compound & symmetry & method & interlayer spacing in the crystal [Å] & closest atomic contact between neighboring layers [Å] \\
\hline
Be4(P2S6)3 & C2/m & r2SCAN+rVV10 & 6.35 & 3.56 \\
UOCl & R-3m & r2SCAN+rVV10 & 9.64 & 3.66 \\